Simulation summary

Q: What does DFT (r2SCAN) give for CGaTa<sub>2</sub> MAX phase (calculated at 300 K)?
A: The median free path (heat carriers) is 49 nm, the median speed (heat carriers) is 2.2 km/s and the median lifetime (heat carriers) is 23 ps.

Q: What does r2SCAN+rVV10 give for K<sub>2</sub>Se<sub>5</sub>Sn<sub>2</sub> [C2/c] (calculated at 300 K)?
A: The median free path (heat carriers) is 17 nm, the median speed (heat carriers) is 1.6 km/s and the median lifetime (heat carriers) is 9.2 ps.

Q: What does r2SCAN+U give for Ba3Mn2V4O14F2 [C2/m] (at 300 K)?
A: The median free path (heat carriers) is 15 nm, the median speed (heat carriers) is 2.3 km/s and the median lifetime (heat carriers) is 6.1 ps.

Task: estimate the r2SCAN+rVV10 result for RbGdSe2 [R-3m] (at 300 K).
Answer: median free path (heat carriers) 18 nm, median speed (heat carriers) 1.7 km/s and median lifetime (heat carriers) 10 ps

Q: What does DFT (r2SCAN) give for CuRhS<sub>4</sub>Si [Imma] (calculated at 300 K)?
A: The median free path (heat carriers) is 150 nm, the median speed (heat carriers) is 3.5 km/s and the median lifetime (heat carriers) is 39 ps.

Q: What does DFT (r2SCAN) give for ZnTiN2 [I-42d] (at 600 K)?
A: The median free path (heat carriers) is 69 nm, the median speed (heat carriers) is 3.6 km/s and the median lifetime (heat carriers) is 18 ps.

Task: estimate the r2SCAN+rVV10 result for GeP2S6 [R3] (at 300 K).
Answer: median free path (heat carriers) 76 nm, median speed (heat carriers) 3.2 km/s and median lifetime (heat carriers) 21 ps

Q: What does r2SCAN+U give for mullite-type LaMn<sub>2</sub>O<sub>5</sub> (calculated at 300 K)?
A: The median free path (heat carriers) is 100 nm, the median speed (heat carriers) is 3.3 km/s and the median lifetime (heat carriers) is 22 ps.

Q: What does DFT (r2SCAN) give for delta′-NbN [P63/mmc] (at 300 K)?
A: The median free path (heat carriers) is 240 nm, the median speed (heat carriers) is 4.2 km/s and the median lifetime (heat carriers) is 49 ps.

Q: What does r2SCAN+rVV10 give for PdS<sub>2</sub>SeSi [C2/m] (calculated at 600 K)?
A: The median free path (heat carriers) is 23 nm, the median speed (heat carriers) is 2.5 km/s and the median lifetime (heat carriers) is 8.3 ps.

Q: What does DFT (r2SCAN) give for scheelite-type praseodymium arsenate (calculated at 600 K)?
A: The median free path (heat carriers) is 18 nm, the median speed (heat carriers) is 3.0 km/s and the median lifetime (heat carriers) is 4.9 ps.

Q: What does DFT (r2SCAN) give for Ca3MgO4 [Cmmm] (at 300 K)?
A: The median free path (heat carriers) is 35 nm, the median speed (heat carriers) is 4.8 km/s and the median lifetime (heat carriers) is 6.3 ps.

Q: What does DFT (r2SCAN) give for CaCuO2 [P4/mmm] (at 300 K)?
A: The median free path (heat carriers) is 10 nm, the median speed (heat carriers) is 4.0 km/s and the median lifetime (heat carriers) is 2.8 ps.

Q: What does r2SCAN+rVV10 give for KMgSb [P4/nmm] (calculated at 300 K)?
A: The median free path (heat carriers) is 32 nm, the median speed (heat carriers) is 2.0 km/s and the median lifetime (heat carriers) is 16 ps.

Q: What does r2SCAN+rVV10 give for Ba5CaTe6 [C2/m] (at 600 K)?
A: The median free path (heat carriers) is 15 nm, the median speed (heat carriers) is 1.6 km/s and the median lifetime (heat carriers) is 7.9 ps.

Task: estimate the DFT (r2SCAN) result for half-Heusler NbRuSb (calculated at 300 K).
Answer: median free path (heat carriers) 68 nm, median speed (heat carriers) 2.8 km/s and median lifetime (heat carriers) 18 ps